DFT results

GaGeNbO6 (P42nm)
functional: r2SCAN with the gap of HSE06, with independent particles
imaginary part of the film's refractive index at 193 nm: 1.49
optical constant n of the film at a wavelength of 193 nm: 2.04

Mg4Ag2In5 (P2/m)
functional: r2SCAN, with independent particles
imaginary part of the film's refractive index at 193 nm: 1.59
optical constant n of the film at a wavelength of 193 nm: 0.34
thickness giving an optical density (OD) of 3 at a wavelength of 193 nm: 76 nm

NiRhSn4 (P4/mmm)
functional: r2SCAN, with independent particles
imaginary part of the film's refractive index at 193 nm: 2.18
optical constant n of the film at a wavelength of 193 nm: 1.17
thickness giving an optical density (OD) of 3 at a wavelength of 193 nm: 51 nm

Ac2HPO2 (Cmcm)
functional: r2SCAN+D4 with the gap of HSE06, with independent particles
imaginary part of the film's refractive index at 193 nm: 1.12
optical constant n of the film at a wavelength of 193 nm: 2.53